Simulation summary

Calculations on CsMgScSe3 [P21/m] with HSE06 yield a calculated least direct gap of 2.76 eV and a calculated band gap with spin-orbit coupling of 2.70 eV.

With r2SCAN+rVV10, we obtain for amorphous Hf42Te58 oxide (remark: a learned potential made the glass) a harmonic heat capacity (100 K) of 0.150 J/(g K), a harmonic heat capacity (150 K) of 0.212 J/(g K), a harmonic heat capacity (200 K) of 0.258 J/(g K), a harmonic heat capacity (250 K) of 0.293 J/(g K), a harmonic heat capacity (300 K) of 0.319 J/(g K) and a harmonic heat capacity (400 K) of 0.352 J/(g K).

Calculations on MnTl3O4 [#173] with r2SCAN+U+rVV10 yield a largest atomic moment of 1.55 μB, a magnetisation of 0.15 T and a lead of parallel spins over the best other order of 0.9 meV per magnetic atom.

With HSE06, we obtain for CdAg2GeS3Te [#6] a density of 5.103 g/cm³, a mean distance to the nearest neighbour of 2.395 Å, a lattice constant a of 6.983 Å, a lattice constant b of 8.444 Å, a lattice constant c of 7.179 Å and a β of the conventional cell of 106.2 °.

With r2SCAN, we obtain for Pt4NiBa2Ge3 [#115] a density of 10.8 g/cm³.

Calculations on La3Al15Ge5O37 [Cc] with PBEsol (remark: doubtful: the cell isn't fully relaxed) yield a lowest optical phonon at the zone centre (negative if imaginary) of 38.92 cm⁻¹.

With r2SCAN, we obtain for an oxygen–hafnium divacancy in hafnon (HfSiO4) (remark: the host may rearrange around v_Hf–v_O(+2)) a transition level above valence band (+2/0) of 0.28 eV.

With r2SCAN with HSE06 band edges, we obtain for a magnesium monovacancy in stannite SnMgCu2S4 (in the growth that favours it most) (remark: further charges may be stable) a formation energy with Fermi level in mid gap of 1.50 eV.

With HSE06 + spin-orbit coupling, we obtain for free carriers (electrons) in Sc4Ba3O9 [#148] a Seebeck coefficient at 900 K (doping 1e+18 per cm³) of -784 μV/K, a Seebeck coefficient at 900 K (doping 1e+19 per cm³) of -585 μV/K, a Seebeck coefficient at 900 K (doping 1e+20 per cm³) of -387 μV/K and a Seebeck coefficient at 900 K (doping 1e+21 per cm³) of -187 μV/K.

With r2SCAN+rVV10, we obtain for Pu2TeCl2 [#166] a states at Fermi level with spin-orbit coupling of 1.38 per eV per atom.

With r2SCAN+rVV10, we obtain for amorphous Ge22As14Se53Te11 (remark: a learned potential made the glass) a harmonic heat capacity (100 K) of 0.209 J/(g K), a harmonic heat capacity (150 K) of 0.249 J/(g K), a harmonic heat capacity (200 K) of 0.270 J/(g K), a harmonic heat capacity (250 K) of 0.281 J/(g K), a harmonic heat capacity (300 K) of 0.287 J/(g K) and a harmonic heat capacity (400 K) of 0.294 J/(g K).

With r2SCAN, we obtain for GdBa2O4 [#139] a magnon bandwidth of 37 meV.